First-principles data

When InNi4U (F-43m, No. 216) is calculated with r2SCAN meta-GGA, the volume of the unit cell (Z = 4) is 343.7 Å³.
We ran r2SCAN+SOC on MoPdV2 (P4/mmm, No. 123) and found that its cell volume V (4 atoms) is 57.14 Å³.
We ran PBE+D3 on CuAu-I Al0.5Ga0.5As and found that its unit cell volume is 93.26 Å³ and its number of atoms in the cell is 4.
When CoGaMo4S3Se5 (Cm, No. 8) is calculated with PET-OMat-S (machine-learned potential), the unit cell volume (28 atoms) is 540.7 Å³ and the volume per atom is 19.31 Å³.
When Ni2Rh5Ti (I4/mmm, No. 139) is calculated with PET-OMat-S (machine-learned potential), the cell volume V (16 atoms) is 214.5 Å³ and the volume per atom is 13.41 Å³.
When Co4MnFe3 (Im-3m) is calculated with r2SCAN+rVV10, the unit cell volume is 182.2 Å³, the number of atoms in the cell is 16 and the volume per atom is 11.39 Å³.
When BeBi4CdGe2 (I-4, No. 82) is calculated with SevenNet-0 (machine-learned potential), the unit cell volume is 524.1 Å³ and the number of formula units Z is 2.
When As2IrLiO6 (R3, No. 146) is calculated with MACE-MPA-0 (machine-learned potential) (remark: doubtful: it relaxed to a cell whose proportions differ from the given one's by over 8%), the volume of the unit cell (hexagonal axes, Z = 3) is 405.4 Å³.